Q: What does r2SCAN give for Zn$_{In}$-C$_{P}$ in InP?
A: The E$_{rel}$ (lowest found at r = 4.9 Å, q = -2, zero at the nearest pair) is -0.31 eV.

Task: estimate the r2SCAN result for Sr2Zn3Al4Si (space group P-4m2).
Answer: real part of the dielectric constant at a wavelength of 633 nm 3.0 and imaginary relative permittivity (2nk) at 633 nm 27

Task: estimate the PBEsol result for K$_{2}$SrCd$_{2}$S$_{4}$ (space group C2/m).
Answer: average volume per atom 26.7 Å3/atom

Task: estimate the r2SCAN+rVV10 result for KScP$_{2}$Se$_{7}$ (space group C2).
Answer: potassium 3p occupation number per atom 6.0, band center ε_3p − E$_{VBM}$ of occupied K states -13.35 eV, scandium 3d occupation number per atom 1.6, band center ε_3d − E$_{VBM}$ of occupied Sc states -1.92 eV, phosphorus 3p occupation number per atom 3.0 and selenium 4p occupation number per atom 4.5